Simulation summary

compound	space group	method	result
Cu2NiSn	F-43m, no. 216	r2SCAN meta-GGA	unit cell volume 215.1 Å³; number of formula units Z 4; volume per atom 13.45 Å³
Au2AlBO4	I-4, no. 82	SevenNet-l3i5 (machine-learned potential)	conventional cell volume 182.8 Å³; number of atoms in the cell 16; volume per atom 11.43 Å³
Al2TaNbO8	Cm, no. 8	r2SCAN meta-GGA	unit-cell volume 285.4 Å³; number of atoms in the cell 24
Co7GeSi	P3m1	MACE-MPA-0 (machine-learned potential)	unit cell volume 100.2 Å³; number of formula units Z 1
SrZrN2	R-3m	PET-OMat-S (machine-learned potential)	cell volume V (hexagonal axes, Z = 3) 176.9 Å³
NiSc2O5	C2/m, no. 12	HSE06 hybrid DFT	volume of the unit cell 337.0 Å³; number of formula units Z 4
Sc2PdPt	Fm-3m, no. 225	GGA-PBE	unit cell volume 289.0 Å³; number of formula units Z 4
DyMnSi	Cmcm, no. 63	r2SCAN meta-GGA	unit cell volume 242.8 Å³; number of atoms in the cell 12; volume per atom 20.23 Å³